Calculated properties

W5Ti in Cmmm, No. 65 by r2SCAN => total spin moment per formula unit 0.00 μB
Cr23C6-type Co23B6 by r2SCAN => total spin moment 34.53 μB/formula unit
FeNaI4 in I-4, No. 82 by LDA => magnetic moment 0.00 μB/formula unit
Na2HPO3·5H2O in Pmn2_1, No. 31 by r2SCAN => total spin moment 0.00 μB per formula unit
Ti6Hf2ScN11 in C2/m, No. 12 by PBEsol => magnetic moment 0.00 μB/formula unit
Al3GaEu2 in R-3m, No. 166 by SCAN (remark: other calculations of this phase find no net moment) => magnetic moment 14.25 μB per formula unit
MnLaO3 in Pnma, No. 62 by r2SCAN => net magnetic moment 4.0 μB per formula unit
PdCoNa4 in Fmmm, No. 69 by PBE (remark: another spin order may be lower) => magnetic moment 1.6 μB/formula unit
ZrNi5Zn7 in Imm2 by r2SCAN => magnetic moment per formula unit 0.00 μB
SmLa3Si4O5N6 in P2_13, No. 198 by r2SCAN (remark: 4f moments left out) => net magnetic moment 0.00 μB per formula unit
L12 Rh3Nb by r2SCAN => net magnetic moment 0.00 μB per formula unit
Cu2CdMgO4 in Pm, No. 6 by r²SCAN+rVV10 (remark: another spin order may be lower) => total spin moment 2.0 μB per formula unit
Nb2ReS2Se4 in P3m1, No. 156 by rVV10 (remark: another spin order may be lower) => magnetic moment per formula unit 0.76 μB
TaTiC2 in P4/mmm, No. 123 by r2SCAN => magnetic moment 0.00 μB per formula unit
Rh2FeSn in I4/mmm by vdW-DF2 => magnetic moment 3.93 μB/formula unit
GaTiFe2 in I4/mmm, No. 139 by r2SCAN => magnetic moment 3.73 μB/formula unit
MnAgTe2 in R-3m, No. 166 by r2SCAN => magnetic moment per formula unit 4.01 μB
Al3OsU2 in P6_3/mmc, No. 194 by r2SCAN => total magnetic moment per formula unit 5.69 μB
Sr6CdHf(BO3)6 in R-3 by r²SCANh => total spin moment per formula unit 0.00 μB
Th3B2C3 in P2/m, No. 10 by r2SCAN => total magnetic moment per formula unit 0.00 μB
CoCdO2 in P4/mmm, No. 123 by HSE06 (remark: another spin order may be lower) => total spin moment 3.0 μB per formula unit
RuCrBa2O6 in P-3m1, No. 164 by r²SCAN+U => magnetic moment per formula unit 0.00 μB
AlCaSiH in P3m1, No. 156 by r2SCAN => net moment per formula unit 0.00 μB
cubic RuBaO3 by r2SCAN => magnetic moment 2.27 μB/formula unit
Nb10O23 in P-1, No. 2 by r2SCAN (remark: the magnetic order is undecided) => magnetic moment 0.81 μB/formula unit
CuFeB2O6 in R-3, No. 148 by r²SCANh => net magnetic moment 3.0 μB/formula unit
SrHCl in P4/nmm, No. 129 by r²SCAN+rVV10 => total magnetic moment 0.00 μB per formula unit
TlZnLaSr in P4/nmm, No. 129 by r2SCAN (remark: the magnetic order is undecided) => net magnetic moment 0.19 μB/formula unit
Zr2MoSe3Te3 in Cm, No. 8 by LDA (remark: not the ground state) => net moment m per formula unit 1.17 Bohr magnetons
TiScO3 in Pnma, No. 62 by r2SCAN => magnetic moment 1.0 μB/formula unit
CuNi in C2, No. 5 by rSCAN => net magnetic moment 0.36 μB/formula unit
Ti2Gd2O7 in C2/m, No. 12 by EV93 (remark: other calculations of this phase find no net moment) => total magnetic moment 14.00 μB per formula unit